K2Ga2As3 in P21/c, +1.5% strain applied along the [100] axis by DFT (r2SCAN) -> calculated minimum vertical band gap 1.550 eV
LiTiPtAl in F-43m by WC -> calculated minimum vertical band gap 1.474 eV
HgHfCl6 in R-3, +1.5% strain applied along the [0001] axis by HISS -> calculated minimum vertical band gap 3.958 eV
In5P4As in Imm2 by HSEsol -> calculated minimum vertical band gap 1.036 eV
In4Al2P3As3 in P3m1, lattice parameters set to In4Ga2P3As3 values by r2SCAN0 -> calculated minimum vertical band gap 2.293 eV
TiNBr in R-3m, +1.5% biaxial strain in the (0001) plane, other dimensions held by evGW0@r2SCAN -> calculated minimum vertical band gap 2.673 eV
Ga3AlP2As2 in R3m by TASK -> calculated minimum vertical band gap 2.119 eV
ZnAs2F12 in P-1, at 6 GPa by optB88-vdW -> calculated minimum vertical band gap 4.587 eV